## Y₂ThRu (Pnma, no. 62)
r2SCAN results
unit cell volume (16 atoms): 447.7 Å³

## Zr₄N₄AtI₃ (Pmm2, no. 25)
r²SCAN+D3(BJ) results
unit cell volume: 294.7 Å³
number of atoms in the cell: 12

## Cd₃SSe₂ (Imm2, no. 44)
PBE results
unit cell volume: 342.2 Å³
number of formula units Z: 2

## 2H-SiC (P6₃mc, no. 186)
PET-OMAD-S (machine-learned potential) results
unit cell volume (4 atoms): 41.42 Å³

## ZnAc₂O₄ (I4/mmm, no. 139)
PBEsol results
remark: doubtful: it relaxed to a cell whose proportions differ from the given one's by over 8%
unit cell volume (Z = 2): 204.4 Å³

## NiAl (R3̄m, no. 166)
PBE results
unit cell volume (hexagonal axes, 6 atoms): 75.64 Å³

## GeGa₂Te₄ (I4̄m2, no. 119)
LDA results
unit cell volume: 367.9 Å³
number of formula units Z: 2

## In₄GeS₃ (I4/mmm, no. 139)
MACE-MPA-0 (machine-learned potential) results
unit cell volume (16 atoms): 362.4 Å³

## WAu₅ (Cmmm, no. 65)
r²SCAN+SOC results
unit cell volume (Z = 2): 205.1 Å³

## TiPdSi (Pnma)
r2SCAN results
unit cell volume (Z = 4): 176.4 Å³

## HfSnO₄ (I4₁/amd, no. 141)
r2SCAN results
unit cell volume (Z = 4): 309.8 Å³

## Ba₈ScHf₃Ta₄O₂₄ (P3m1, no. 156)
r2SCAN results
unit cell volume (Z = 1): 581.2 Å³

## CaGaSnH (P3m1, no. 156)
PBE results
unit cell volume: 82.88 Å³
number of formula units Z: 1

## Sr₃VN₃ (Cmcm, no. 63)
PBEsol results
unit cell volume (28 atoms): 510.1 Å³

## As₃InS₃Se₃ (R3m, no. 160)
PET-OMAD-S+D3(BJ) (machine-learned potential) results
unit cell volume (hexagonal axes, Z = 3): 613.8 Å³

## YOCl (P4/nmm)
MACE-MPA-0 (machine-learned potential) results
unit cell volume (6 atoms): 101.3 Å³

## NaW₂P₃ (P6₃/mmc, no. 194)
PBE results
unit cell volume (Z = 2): 201.4 Å³

## PbPd6Bi (P4/mmm)
rev-vdW-DF2 results
unit cell volume: 141.6 Å³
number of atoms in the cell: 8
volume per atom: 17.70 Å³

## GaAs (P6₃/mmc, no. 194)
PBE+D3(BJ) results
unit cell volume (4 atoms): 75.89 Å³

## Al₂S₃ (R3̄c, no. 167)
PBEsol results
unit cell volume (hexagonal axes): 512.2 Å³
number of formula units Z: 6

## BaThSb₂Se₂ (Pm, no. 6)
PBEsol results
unit cell volume (Z = 1): 172.3 Å³

## GeTaO₃ (C2, no. 5)
PBEsol results
unit cell volume: 311.9 Å³
number of formula units Z: 4

## La2Ni2I (P63/mmc)
r²SCAN+rVV10 results
unit cell volume: 256.7 Å³
number of atoms in the cell: 10

## Cs4Ca2Cl4IBr3 (Amm2)
PBEsol results
unit cell volume: 1042 Å³
number of formula units Z: 2

## Sc₈C₂N₃ (C2/m, no. 12)
PBEsol results
unit cell volume: 376.5 Å³
number of atoms in the cell: 26
volume per atom: 14.48 Å³

## Zn₂TeSe (I4̄2d, no. 122)
r²SCAN+rVV10 results
unit cell volume: 402.2 Å³
number of formula units Z: 4
volume per atom: 25.14 Å³

## CaNiO₂ (Fd3̄m, no. 227)
r²SCAN+U results
unit cell volume (Z = 16): 714.2 Å³

## Mg₂AgAlTe₄ (I4̄2m, no. 121)
BEEF-vdW results
unit cell volume (16 atoms): 536.6 Å³
volume per atom: 33.54 Å³

## ilmenite-type MgGeO₃
PBE results
unit cell volume (hexagonal axes): 302.8 Å³
number of formula units Z: 6

## W3Mo2 (Fmmm)
r2SCAN results
unit cell volume: 316.1 Å³
number of atoms in the cell: 20

## CsKPdF₆ (F4̄3m, no. 216)
PET-OMAD-S+D3(BJ) (machine-learned potential) results
unit cell volume (36 atoms): 619.9 Å³

## Pd₅AuSn₃ (P6₃/mcm, no. 193)
HSE12 results
unit cell volume (Z = 2): 305.5 Å³